First-principles data

## CoAl2Si (P21/m)
r2SCAN results
DOS(E_F): 0.263 per eV per atom